Simulation summary

formula  symmetry  case  method  result
orthorhombic Tl5Dy3  Cmcm  -  r2SCAN  G 24.1 GPa; Young's modulus 64.0 GPa; ν 0.33; D_calc 11.9 g/cc; modulus of hydrostatic compression 62.2 GPa; Ranganathan–Ostoja-Starzewski anisotropy index 0.31
rhombohedral Li4BaAs2  R-3m  with the lattice vectors of BaLi4Sb2  r2SCAN  hole eff. mass (directional harmonic avg.) 0.397 m_e
tetragonal Y2Sr2Si2O  I4/mmm  -  r2SCAN  Re εr at 633 nm wavelength 5.0; absorptive part ε2 of the complex permittivity for 633 nm light 10
tetragonal GaAuZr4  I422  -  HSE06  density of states N(E) averaged over approximately EF ± 0.4 eV 0.919 states/eV per atom
tetragonal AlPdSr  P4/nmm  -  r2SCAN  second-order elastic constant C11 70.6 GPa; second-order elastic constant C12 29.6 GPa; second-order elastic constant C13 31.5 GPa; second-order elastic constant C33 30.6 GPa; second-order elastic constant C44 24.3 GPa; second-order elastic constant C66 7.8 GPa
triclinic TiAlCa2Si2O9F  P-1  -  r2SCAN shifted to the HSE06 gap  index of refraction at 589 nm for light polarized 42° from the c-axis 1.79; refractive index for 589 nm light polarised at an angle of 48° to the a-axis 1.80; refractive index n at 3° from [010] (λ = 589 nm) 1.89
tetragonal Lu2Sr3O6  I4/mmm  (101) face, terminated by O over Lu  r2SCAN  displacement of surface oxygen atoms away from the middle of the slab -0.05 Å
Bi2ZnPtO6  P21/c  -  r2SCAN  energy above hull (E_hull) 44 meV/atom; E_coh per atom 4.02 eV atom⁻¹; D_calc 10.14 g/cc; E_form (SOC) -1.065 eV atom⁻¹
SrYGa  P4/nmm  -  HSE06  density of states N(E) averaged over approximately EF ± 0.2 eV 0.240 states/eV per atom
monoclinic NiZr2Ge  P21/m  -  r2SCAN  electronic density of states at the Fermi level N(EF) 0.79 per eV per atom
tetragonal Cu2Nb3Ti2  I4/mmm  (105) face  r2SCAN  surface energy per unit area 2.21 J m-2
orthorhombic Nb2LiO4  Pnnm  -  r2SCAN  net magnetization 0.03 Bohr magnetons per atom